Calculated properties

1. Co4Fe3Ga (space group Im-3m), double counting: fixed, bands: r2scan, kelvin: 600: r2SCAN+DMFT at 600 K with a fixed double counting, paramagnetic DMFT spectral gap in the paramagnetic state 0.0 eV, max. long-lived local moment m_z (DMFT, PM phase) 2.46 Bohr magnetons, maximum root-mean-square z component of the instantaneous local moment in DMFT 2.70 Bohr magnetons
2. NiPt2 (space group Cmcm), on the lattice of Ir2Ni: r2SCAN meta-GGA density of states within about 0.2 eV of the Fermi energy 0.977 states/eV per atom, spin polarisation of the electronic states near the Fermi level -54.93 %, Voigt–Reuss–Hill shear modulus 112.5 GPa, E_Hill 303.3 GPa, largest atomic spin magnetic moment 0.928 Bohr magnetons, VRH Poisson's ratio 0.348
3. Hf7O15Sr (space group P1): r2SCAN meta-GGA electron effective mass m_n* (density of states) 4.9 mₑ, effective density of states in the conduction band at room temperature 2.7e+20 per cm³, energy difference between the first and second conduction bands 0.16 eV, effective mass of holes 6.7 mₑ, hole density-of-states effective mass 6.0 mₑ, valence-band effective DOS at room temperature 3.6e+20 per cm³
4. Rb2Se4SrU (space group P2/m): HSE06 hybrid DFT theoretical E_g (direct) 2.56 eV
5. CsNpPbTe3 (space group P21/m): r2SCAN+rVV10 electron effective mass m_n* (density of states) 0.77 mₑ, effective density of states in the conduction band at room temperature 1.7e+19 per cm³, energy difference from the first conduction band to the next with the same spin 0.66 eV, energy of the opposite-spin conduction band minimum above the CBM 0.03 eV, effective mass of holes 0.83 mₑ, hole density-of-states effective mass 2.2 mₑ
6. AgAsO3 (space group R-3): r2SCAN meta-GGA ΔH_f -0.99 eV atom⁻¹
7. hcp Ni (space group P63/mmc): r2SCAN meta-GGA average on-site force constant of Ni 139 N/m
8. Ag2BaRbTe4 (space group I4mm): r2SCAN+rVV10 spectral position of the reflectivity minimum 550 nm, minimum reflectance of the dip 12 %
9. Cr2MoSe4Te2 (space group P3m1), at 4.5 GPa: HSEsol (remark: not the ground state; doubtful) theoretical band gap 0.00 eV
10. LiCrF6 (space group R-3): r2SCAN+U+rVV10 theoretical E_g (direct) 0.74 eV
11. Cr2Rb2Se6Sn (space group C2/m): r2SCAN+rVV10 electron effective mass m_n* (density of states) 2.4 mₑ, effective density of states in the conduction band at room temperature 9.6e+19 per cm³, energy difference from the first conduction band to the next with the same spin 0.00 eV, effective mass of holes 1.0 mₑ, hole density-of-states effective mass 2.6 mₑ, valence-band effective DOS at room temperature 1.1e+20 per cm³
12. BiI3Sr3 (space group Pm-3m): r2SCAN+rVV10 V/N 42.5 Å³ per atom